lanthanum platinum copper silicide (La3Pt2Cu2Si4) (space group Immm) was studied in r²SCAN, where its Drude plasma frequency equals 3.36 eV, its rms electron group velocity at EF equals 3.70 ×10⁵ m/s, its figure of merit ρ0λ equals 17.9 ×10⁻¹⁶ Ω m², its ωp,min equals 2.86 eV, its largest intraband plasma frequency equals 3.68 eV and its ρ0λ along the best axis equals 15.6 ×10⁻¹⁶ Ω m².
calcium platinum gallium germanide (Ca2Pt4Ga3Ge) (space group P-4m2) was studied in r²SCAN, where its Drude plasma frequency equals 3.94 eV, its rms electron group velocity at EF equals 5.04 ×10⁵ m/s, its figure of merit ρ0λ equals 16.7 ×10⁻¹⁶ Ω m², its ωp,min equals 2.70 eV, its largest intraband plasma frequency equals 4.44 eV and its ρ0λ along the best axis equals 13.3 ×10⁻¹⁶ Ω m².
Y6BiSe3S2 (space group C2/m) was studied in r²SCAN, where its Drude plasma frequency equals 3.24 eV, its rms electron group velocity at EF equals 4.82 ×10⁵ m/s, its figure of merit ρ0λ equals 24.8 ×10⁻¹⁶ Ω m², its ωp,min equals 2.70 eV, its largest intraband plasma frequency equals 4.06 eV and its ρ0λ along the best axis equals 17.3 ×10⁻¹⁶ Ω m².
MgAu2Ga2 (space group P63/mmc) was studied in r²SCAN, where its Drude plasma frequency equals 7.20 eV, its rms electron group velocity at EF equals 10.4 ×10⁵ m/s, its figure of merit ρ0λ equals 10.4 ×10⁻¹⁶ Ω m², its ωp,min equals 7.05 eV, its largest intraband plasma frequency equals 7.48 eV and its ρ0λ along the best axis equals 9.87 ×10⁻¹⁶ Ω m².
lanthanum scandium nickel germanide (La2ScNi3Ge4) (space group P-4m2) was studied in r²SCAN, where its Drude plasma frequency equals 3.30 eV, its rms electron group velocity at EF equals 3.93 ×10⁵ m/s, its figure of merit ρ0λ equals 18.7 ×10⁻¹⁶ Ω m², its ωp,min equals 1.50 eV, its largest intraband plasma frequency equals 3.90 eV and its ρ0λ along the best axis equals 13.6 ×10⁻¹⁶ Ω m².
Ta5Nb4Rh2 (space group C2/m) was studied in r²SCAN, where its Drude plasma frequency equals 4.18 eV, its rms electron group velocity at EF equals 4.70 ×10⁵ m/s, its figure of merit ρ0λ equals 14.5 ×10⁻¹⁶ Ω m², its ωp,min equals 3.43 eV, its largest intraband plasma frequency equals 4.55 eV and its ρ0λ along the best axis equals 12.5 ×10⁻¹⁶ Ω m².
Within r²SCAN, La4Rh3Zn intermetallic (space group Pmm2) is found to have a Drude plasma frequency of 3.44 eV, an rms electron group velocity at EF of 4.03 ×10⁵ m/s, a figure of merit ρ0λ of 17.6 ×10⁻¹⁶ Ω m², an ωp,min of 3.18 eV, a largest intraband plasma frequency of 3.78 eV and a ρ0λ along the best axis of 15.2 ×10⁻¹⁶ Ω m².
Within r²SCAN, Co4Ni2Pd3 intermetallic (space group C2/m) is found to have a Drude plasma frequency of 5.17 eV, an rms electron group velocity at EF of 4.22 ×10⁵ m/s, a figure of merit ρ0λ of 10.9 ×10⁻¹⁶ Ω m², an ωp,min of 4.72 eV, a largest intraband plasma frequency of 5.69 eV and a ρ0λ along the best axis of 9.16 ×10⁻¹⁶ Ω m².
Y3Mg3Rh2Al intermetallic (space group P-62m) was studied in r²SCAN, where its Drude plasma frequency equals 3.70 eV, its rms electron group velocity at EF equals 4.47 ×10⁵ m/s, its figure of merit ρ0λ equals 17.4 ×10⁻¹⁶ Ω m², its ωp,min equals 2.85 eV, its largest intraband plasma frequency equals 4.99 eV and its ρ0λ along the best axis equals 9.85 ×10⁻¹⁶ Ω m².
Within r²SCAN, yttrium hafnium nitride (YHfN2) (space group R-3m) is found to have a Drude plasma frequency of 6.37 eV, an rms electron group velocity at EF of 9.71 ×10⁵ m/s, a figure of merit ρ0λ of 12.1 ×10⁻¹⁶ Ω m², an ωp,min of 6.13 eV, a largest intraband plasma frequency of 6.83 eV and a ρ0λ along the best axis of 10.7 ×10⁻¹⁶ Ω m².
Ca2Au3Al5 intermetallic (space group Cmc21) was studied in r²SCAN, where its Drude plasma frequency equals 4.10 eV, its rms electron group velocity at EF equals 6.00 ×10⁵ m/s, its figure of merit ρ0λ equals 18.2 ×10⁻¹⁶ Ω m², its ωp,min equals 2.28 eV, its largest intraband plasma frequency equals 5.34 eV and its ρ0λ along the best axis equals 11.2 ×10⁻¹⁶ Ω m².
Within r²SCAN, CeYPt2 intermetallic (space group Amm2) is found to have a Drude plasma frequency of 3.48 eV, an rms electron group velocity at EF of 3.44 ×10⁵ m/s, a figure of merit ρ0λ of 16.0 ×10⁻¹⁶ Ω m², an ωp,min of 2.79 eV, a largest intraband plasma frequency of 3.91 eV and a ρ0λ along the best axis of 12.9 ×10⁻¹⁶ Ω m².
Y5Sc2 (space group C2/c) was studied in r²SCAN, where its Drude plasma frequency equals 2.36 eV, its rms electron group velocity at EF equals 2.71 ×10⁵ m/s, its figure of merit ρ0λ equals 25.6 ×10⁻¹⁶ Ω m², its ωp,min equals 2.09 eV, its largest intraband plasma frequency equals 2.72 eV and its ρ0λ along the best axis equals 20.2 ×10⁻¹⁶ Ω m².
Within r²SCAN, titanium sulfide (Ti5S8) (space group C2/m) is found to have a Drude plasma frequency of 1.58 eV, an rms electron group velocity at EF of 2.23 ×10⁵ m/s, a figure of merit ρ0λ of 46.7 ×10⁻¹⁶ Ω m², an ωp,min of 1.04 eV, a largest intraband plasma frequency of 2.15 eV and a ρ0λ along the best axis of 26.8 ×10⁻¹⁶ Ω m².
Sc3CoNi8 (space group R3m) was studied in r²SCAN, where its Drude plasma frequency equals 2.80 eV, its rms electron group velocity at EF equals 2.38 ×10⁵ m/s, its figure of merit ρ0λ equals 17.2 ×10⁻¹⁶ Ω m², its ωp,min equals 2.76 eV, its largest intraband plasma frequency equals 2.88 eV and its ρ0λ along the best axis equals 16.3 ×10⁻¹⁶ Ω m².
MgNiPt2 intermetallic (space group I4/mmm) was studied in r²SCAN, where its Drude plasma frequency equals 5.68 eV, its rms electron group velocity at EF equals 5.37 ×10⁵ m/s, its figure of merit ρ0λ equals 10.6 ×10⁻¹⁶ Ω m², its ωp,min equals 5.37 eV, its largest intraband plasma frequency equals 5.83 eV and its ρ0λ along the best axis equals 9.70 ×10⁻¹⁶ Ω m².